r2SCAN with spin–orbit coupling run on CoRu4Ir (#38) finished: Co orbital moment for magnetization along the c axis = 0.069 μB, local orbital moment on Co for spin quantisation along the a axis = 0.072 μB
r2SCAN with HSE06 band edges run on Li4GeO4 (Cmcm), Li vacancy, site 8g at 0.15 0.27 0.25 (remark: further charges may be stable) finished: ZPL (e⁻ capture at q = 0) = 4.67 eV, dFC (electron capture, initial charge state 0) = 1.16 eV, average phonon energy for electron capture in charge state 0 = 69 meV, lower limit on the Huang–Rhys factor for electron capture by a center of charge 0 = 16.8, classical activation energy for non-radiative electron capture by a centre of charge 0 = 2.67 eV, luminescence band maximum for radiative capture of an electron by the defect with charge 0 = 3.51 eV
r2SCAN run on Zr6IrGe2 (#189) finished: plasma energy = 3.11 eV, Fermi velocity vF (rms) = 2.57 ×10⁵ m/s, resistivity–mean free path product (ρλ) = 14.0 ×10⁻¹⁶ Ω m², lowest Drude plasma frequency = 2.34 eV, Drude plasma energy (maximum over directions) = 4.24 eV, figure of merit ρλ along the optimal transport axis = 8.01 ×10⁻¹⁶ Ω m²
r2SCAN run on In2AlAsSe3 (#8) finished: powder d_eff = 43.2 pm/V, d_max for E(2ω) ∥ E(ω) = 67.6 pm/V, Miller δ = 0.172 pm/V
r2SCAN run on Ni3Pd2AuSe8 (#160) finished: C11 = 119 GPa, C12 = 74.7 GPa, C13 = 77.5 GPa, C33 = 137 GPa, C44 = 17.5 GPa, C14 = 4.1 GPa
r2SCAN run on SrCaPtAu (#216) finished: strontium 4d density of states at the Fermi energy per eV per strontium atom = 0.78, calcium 3d density of states at the Fermi energy per eV per calcium atom = 0.48, platinum 5d density of states at the Fermi energy per eV per platinum atom = 0.12, gold 5d density of states at the Fermi energy per eV per gold atom = 0.035
HSE06 run on Cu3Sb0.125As0.875S4 (#121), disordered solid solution finished: bandgap to the lowest conduction state at the zone-edge wave vector (0.5, 0.5, 0.5) = 0.94 eV
r2SCAN run on Zr4GaSb (#124) finished: formation energy = -0.6 eV atom⁻¹
r2SCAN with HSE06 band edges run on MgZn3Se4 (#215), point defect Al_{Zn}, optimal growth conditions for forming the defect finished: defect formation energy E^f for a mid-gap Fermi level = -0.41 eV
HSE06 run on chalcopyrite ZnSiP2 (#122), under biaxial strain of -1.6% in the (001) plane finished: computed lowest direct bandgap = 2.177 eV, hole effective mass mh* harmonically averaged over directions = 0.290 m_0, strain energy = 4.592 meV atom⁻¹, average in-plane stress (σxx + σyy)/2 (tensile > 0) = -2.457 GPa [measured: unstrained ZnSiP2 (I-42d): smallest direct gap 3.03 eV (80 K, thermoreflection), hole mass 0.4 m_e]
r2SCAN with HSE06 band edges run on AgTaO3 (#167), point defect H_{i}, in equilibrium with the host's decomposition products (remark: further charges may be stable) finished: defect formation energy E^f for a mid-gap Fermi level = 0.87 eV
r2SCAN run on L21 Ru2NbGa finished: abs. cross section per particle volume (small sphere in water, 400–700 nm) = 4.0 μm²/μm³, abs. cross section per particle volume (small sphere in water, 700–1350 nm) = 1.4 μm²/μm³
r2SCAN+D3(BJ) run on CaZn2TeO6 (#146) finished: formation energy = -1.9 eV atom⁻¹
HSE12s run on Ta4V5 (#164), keeping the Ta4Nb5 lattice finished: total magnetic moment per atom = 1.2 Bohr magnetons per atom
r2SCAN run on Ag3Sn4SiP6 (I-42m), temperature: 300 finished: r2SCAN Boltzmann-transport lattice thermal conductivity κl along the best-conducting direction at room temperature = 0.75 W/(m·K), isotopically pure average lattice thermal conductivity at room temperature (r2SCAN, BTE) = 0.75 W/(m·K), Γ_4ph/Γ_total of heat-carrying phonons at room temperature (r2SCAN, BTE) = 31.5 %, phonon mean free path at 50% cumulative lattice thermal conductivity at room temperature (BTE, r2SCAN) = 38.6 nm, κL along a at room temperature (BTE, r2SCAN) = 0.75 W/(m·K), component of the lattice thermal conductivity tensor along b at room temperature (DFT-r2SCAN, BTE) = 0.75 W/(m·K)
r2SCAN run on YNb2Si2 (#139) finished: abs. cross section per particle volume (small sphere in water, 400–700 nm) = 12 μm²/μm³, abs. cross section per particle volume (small sphere in water, 700–1350 nm) = 4.5 μm²/μm³
r2SCAN+rVV10 run on AgCm2Cl8 (#12) finished: VB effective density of states at room temperature = 2.8e+20 cm⁻³, ΔE to next VB (same spin) = 0.49 eV, E_VBM − E_VBM(opposite spin) = 0.30 eV
HSE06 run on NbCoNiAl (#216), +1% axial strain in the [111] direction finished: total magnetic moment per atom = 0.6 Bohr magnetons per atom
PBEsol+DMFT run on Pd4PtAg4 (#139), -1% axial strain in the [001] direction finished: max. long-lived d moment (PM state) = 0.034 μB, maximum instantaneous local moment of a d shell = 0.645 μB, quasi-particle mass in units of the bare band mass = 1.043
r2SCAN run on Sr2Au3Ga4Al (#115) finished: formation energy = -0.6 eV atom⁻¹
r2SCAN run on FeCo4Al (#12) finished: K0 = 180 GPa
HISS run on (001)-oriented MnGeO3 surface (#15), 5.2 Å thin film (remark: not the ground state) finished: valence band maximum below the vacuum level = 6.8 eV
N12 run on PbGe3Si14C2 (#6) finished: computed Eg = 0.0 eV
r2SCAN run on Y3SbO7 (P-1) (remark: without LO-TO splitting) finished: maximum zone-center phonon frequency (no LO-TO splitting) = 783 cm-1